First-principles data

When monoclinic ScNbS4 (No. 12) is calculated with HSE06+SOC, the intrinsic thermopower at room temperature is -139 uV/K, the intrinsic thermopower at 600 K is -64 uV/K and the intrinsic thermopower at 900 K is -37 uV/K.

We ran HSE06+SOC on BaLaCuSe3 (Cmcm) and found that its thermoelectric power of the undoped crystal parallel to the a axis at 900 K is -585 uV/K, its Seebeck tensor component Sbb at 900 K without doping is -340 uV/K and its undoped c-axis Seebeck coefficient at 900 K is -280 uV/K.